Computed values

[DFT-PBEsol] In2Y3N5 (#71) (remark: doubtful): mean electronic dielectric constant ε∞ = 10.29, n∞ (orientational average) = 3.208
[r²SCAN+rVV10] In3AsSe2S (#31): effective mass of electrons = 0.13 m₀
[r²SCAN+rVV10] SnO2-ZnO-WO3 glass (molar ratio 77:13:10) (remark: a learned potential made the glass): harmonic cV at 500 K = 0.439 J/g·K, harmonic cV at 600 K = 0.454 J/g·K
[DFT-HSE06] C10H12CdN4O4 (#2), point defect V_O, Wyck. 2i, x/a = 0.13, y/b = 0.29, z/c = 0.89: (2+/0) transition level above the valence band = 1.78 eV, (2+/0) transition level below the conduction band = 3.15 eV, (0/1-) acceptor level above the valence band = 4.38 eV, (0/1-) acceptor level below the conduction band = 0.56 eV
[DFT-r2SCAN] Zn9Ni2Sc3 (#71): mean Sc Bader volume = 11.7 Å^3, mean Ni Bader volume = 14.6 Å^3, mean Zn Bader volume = 16.6 Å^3
[DFT-HSE06] MoBrCl3 (P-1): computed band gap = 1.2 eV
[DFT-r2SCAN] Nb2LaO6 (#12): bare Drude plasma energy = 2.19 eV, smallest eigenvalue of the unscreened plasma frequency tensor = 0.09 eV, lowest plasmon excitation energy = 1.81 eV, onset of interband transitions = 1.17 eV, above-plasmon transparency window width = 2.14 eV, absorptance averaged over the solar spectrum in the opaque limit = 74 %
[HSEsol] Sn2AuPt9 (#123), (001) biaxial strain, ε = +3%: atomic volume = 16 Å3/atom
[DFT-r2SCAN] MnPd2Pt (P4/mmm): Fermi-level DOS including spin-orbit effects = 0.89 per eV per atom
[PBEsol+DMFT] Ni9SbSn2 (P4/mmm): largest persistent d-electron local moment in the paramagnet = 0.068 μ_B, maximum short-time (τ = 0) d-shell moment = 0.985 μ_B, ratio of the quasiparticle effective mass to the band mass = 1.449
[r²SCAN shifted to the HSE06 gap] LiSrAlF6 (P-31c): refractive index extrapolated to infinite wavelength = 1.39, ε∞ = 1.93, index of refraction at 589 nm = 1.39, birefringence in the long-wavelength limit = 0.006, Δn(589 nm) = 0.006, Abbe number Vd = 130 [experiment: LiSrAlF6 (P-31c): refractive index = 1.41 (single crystal, Ce-doped laser host)]
[DFT-HSE06] PtN2 (#205), (001) biaxial strain, ε = +2.4%: computed band gap = 1.8 eV
[DFT-r2SCAN] Y4CaSi3O13 (#173), T = 300 K: κph = 1.4 W m-1 K-1, κ_lat without phonon-isotope scattering = 1.5 W m-1 K-1, phonon thermal conductivity for a grain size of 100 nm = 1.4 W m-1 K-1, lattice thermal diffusivity (D_lat) = 0.60 mm²/s, constant-volume volumetric heat capacity ρc_v = 2.41 MJ/(m³ K), heat-capacity-weighted anharmonic phonon linewidth as a percentage of frequency = 4.3
[DFT-r2SCAN] Ca3Na2Si3O10 (#15), T = 300 K: 3rd-order/2nd-order force ratio in percent for thermal displacements with classical statistics = 14, percentage contribution of four-phonon processes to the scattering of heat-carrying phonons = 7, percentage contribution of tunneling to thermal conductivity = 15
[DFT (LDA)] SnSSe (#186), (0001) biaxial strain, ε = +2%: atomic volume = 24 Å3/atom
[PBEsol+SOC] UOSe (#129), (1 0 0)-oriented surface, d_slab = 3.8 Å: specific surface energy = 0.6 J/m²
[r²SCAN+U+rVV10] V3OF11 (Pc): O-site Vzz = -3.97 ×10²¹ V/m², electric field gradient asymmetry η at the oxygen nucleus = 0.17, O quadrupolar coupling constant CQ (absolute value) = 2.46 MHz, max. NQR freq. (O) = 0.733 MHz
[DFT-r2SCAN] In2CdGeN4 (#121): modulus of rigidity = 63 GPa, E-modulus = 166 GPa
[r²SCAN+rVV10] lead sulfide (100)/Ga2AsP(100) [zincblende (110)]: work of separation per unit area = 0.45 J/m², shortest interfacial contact distance = 2.34 Å, interface dipole potential step ΔV = -0.89 eV
[r²SCAN+rVV10] CdZnTe2(001) [zincblende (100)]/barium oxide (100): work of separation per unit area = 0.78 J/m², shortest interfacial contact distance = 1.91 Å, interface dipole potential step ΔV = 2.52 eV
[MACE-MPA-0 (machine-learned potential)] Ni3CoNb4Si4 (#6): formation enthalpy = -0.7 eV/atom
[DFT-r2SCAN] TmPt2B (P6222): modulus of rigidity = 56.2 GPa, E-modulus = 153 GPa, Poisson's coefficient ν = 0.36, ρ = 14.9 g/cm3, modulus of hydrostatic compression = 180 GPa, universal anisotropy = 0.07
[r²SCAN with HSE06 band edges] wurtz-stannite MgCu2SiSe4, point defect Cu_Mg: (0/1-) acceptor level above the valence band = 0.12 eV, (0/1-) acceptor level below the conduction band = 1.98 eV
[DFT-r2SCAN] Sc3Ir4Al8 (Fm-3m): formation enthalpy = -1.0 eV/atom
[r²SCAN+rVV10] hcp Fe (P63/mmc), -0.75% biaxial strain in the (11-20) plane: density of states within about 0.2 eV of the Fermi energy = 1.135 states/eV per atom, Fermi-surface average of vF = 3.883 10⁵ m/s, strain energy per atom = 2.339 meV per atom, average in-plane stress (tensile positive) = -5.196 GPa
[DFT-r2SCAN] AuLa (#63): lanthanum 5d density of states at the Fermi energy per eV per lanthanum atom = 0.81, lanthanum 4f density of states at the Fermi energy per eV per lanthanum atom = 0.10, gold 5d density of states at the Fermi energy per eV per gold atom = 0.042
[r²SCAN+rVV10] trinickel phosphide (110)/niobium diboride (10-11): work of separation per unit area = 3.20 J/m², shortest interfacial contact distance = 2.00 Å, contact potential difference Φ(film) − Φ(substrate) = 0.45 eV
[r²SCAN+rVV10] H10N25Si65 glass (2.596 g/cc) (remark: a learned potential made the glass; this method failed its lab check; its conductivities tend to be low): Allen-Feldman thermal conductivity at 600 K = 0.911 W m-1 K-1
[DFT-r2SCAN] HfH2 on c-BN(110): interface energy E_int = 2.96 J/m²
[DFT-r2SCAN] Pu3UY2N6 (#12): ΔE_hull = 0.0 meV per atom, cohesive energy (E_coh) = 6.08 eV/atom, ρ = 11.36 g/cm3, spin-orbit-corrected formation energy per atom = -1.749 eV/atom
[DFT-r2SCAN] Co3TaTi2 (#74): Ta-site Vzz = 2.77 ×10²¹ V/m², electric field gradient asymmetry η at the tantalum nucleus = 0.87, Ta quadrupolar coupling constant CQ (absolute value) = 212 MHz, max. NQR freq. (Ta) = 41.8 MHz
[DFT-r2SCAN] Re3Tb2Si5 (#128): electronic DOS at the Fermi energy = 0.36 per eV per atom